DFT results

kotoite-type manganese orthoborate by r²SCAN+U => calculated density 4.07 g/cm³, energy relative to competing phases -12 meV/atom; vs experimental value: density = 3.98 g/cm³ (jimboite, measured specific gravity)
Ca₂Y₃Zn₂N₅ (I4/mmm) by r²SCAN => calculated density 5.03 g/cm³, energy relative to competing phases 77 meV/atom, cohesive energy 4.89 eV atom⁻¹, Fermi-level density of states 0.27 per eV per atom